r²SCAN run on SrPbMo2O8 (I-4m2) finished: m*_DOS (electrons) = 2.0 mₑ, N_c at 300 K = 7e+19 cm^-3, spacing of the two lowest CBs = 0.39 eV, hole effective mass = 2.1 mₑ, hole DOS mass m_dh = 4.5 mₑ, effective density of states for holes at T = 300 K = 2.4e+20 cm^-3
r²SCAN run on K1 O4 Rb1 Rh2 (P-6m2) finished: m*_DOS (electrons) = 5.8 mₑ, N_c at 300 K = 3.5e+20 cm^-3, spacing of the two lowest CBs = 0.01 eV, hole effective mass = 6.0 mₑ, hole DOS mass m_dh = 11 mₑ, effective density of states for holes at T = 300 K = 9.6e+20 cm^-3
r2SCAN+rVV10 run on Br6 Ga1 Tl2 Y1 (R3) finished: m*_DOS (electrons) = 1.9 mₑ, N_c at 300 K = 6.4e+19 cm^-3, spacing of the two lowest CBs = 0.42 eV, hole effective mass = 1.1 mₑ, hole DOS mass m_dh = 1.3 mₑ, effective density of states for holes at T = 300 K = 3.8e+19 cm^-3
r²SCAN run on rhombohedral Al4C3 (R-3m) finished: m*_DOS (electrons) = 0.99 mₑ, N_c at 300 K = 2.5e+19 cm^-3, spacing of the two lowest CBs = 1.10 eV, hole effective mass = 1.9 mₑ, hole DOS mass m_dh = 4.0 mₑ, effective density of states for holes at T = 300 K = 2e+20 cm^-3
r2SCAN+rVV10 run on Ce1 Cl4 H2 Pr1 (P-6m2) finished: m*_DOS (electrons) = 23 mₑ, N_c at 300 K = 2.7e+21 cm^-3, energy difference from the first conduction band to the next with the same spin = 0.00 eV, hole DOS mass m_dh = 21 mₑ, effective density of states for holes at T = 300 K = 2.4e+21 cm^-3, valence-band separation E_v1 − E_v2 within the VBM spin channel = 0.00 eV
r²SCAN run on Ba2 F11 Ga2 K1 (I4/mmm) finished: m*_DOS (electrons) = 0.59 mₑ, N_c at 300 K = 1.1e+19 cm^-3, spacing of the two lowest CBs = 1.52 eV, hole effective mass = 13 mₑ, hole DOS mass m_dh = 19 mₑ, effective density of states for holes at T = 300 K = 2e+21 cm^-3
r²SCAN run on half-Heusler LiMgP (F-43m) finished: m*_DOS (electrons) = 0.70 mₑ, N_c at 300 K = 1.5e+19 cm^-3, spacing of the two lowest CBs = 1.99 eV, hole effective mass = 0.72 mₑ, hole DOS mass m_dh = 2.9 mₑ, effective density of states for holes at T = 300 K = 1.2e+20 cm^-3
r2SCAN+rVV10 run on Cu1 Hg1 S2 Tl1 (P2/c) finished: m*_DOS (electrons) = 0.37 mₑ, N_c at 300 K = 5.6e+18 cm^-3, spacing of the two lowest CBs = 0.99 eV, hole effective mass = 0.89 mₑ, hole DOS mass m_dh = 1.1 mₑ, effective density of states for holes at T = 300 K = 2.7e+19 cm^-3
r2SCAN+U run on Mo3 Na1 O16 P3 (P-1) finished: m*_DOS (electrons) = 8.4 mₑ, N_c at 300 K = 6.1e+20 cm^-3, energy difference from the first conduction band to the next with the same spin = 0.00 eV, energy offset to the CBM of the other spin channel = 0.02 eV, hole effective mass = 6.0 mₑ, hole DOS mass m_dh = 4.7 mₑ
r²SCAN run on Rb2NaPuO4 (P2/m) finished: m*_DOS (electrons) = 17 mₑ, N_c at 300 K = 1.7e+21 cm^-3, energy difference from the first conduction band to the next with the same spin = 0.19 eV, hole effective mass = 7.6 mₑ, hole DOS mass m_dh = 10 mₑ, effective density of states for holes at T = 300 K = 8e+20 cm^-3
r2SCAN+rVV10 run on C4H8AgNO3S2 (P2_1/c) finished: m*_DOS (electrons) = 2.8 mₑ, N_c at 300 K = 1.2e+20 cm^-3, spacing of the two lowest CBs = 0.00 eV, hole effective mass = 3.1 mₑ, hole DOS mass m_dh = 3.5 mₑ, effective density of states for holes at T = 300 K = 1.6e+20 cm^-3
r2SCAN+rVV10 run on Cs2 H2 Te1 (C2/c) finished: m*_DOS (electrons) = 1.5 mₑ, N_c at 300 K = 4.7e+19 cm^-3, spacing of the two lowest CBs = 0.20 eV, hole effective mass = 3.1 mₑ, hole DOS mass m_dh = 11 mₑ, effective density of states for holes at T = 300 K = 9e+20 cm^-3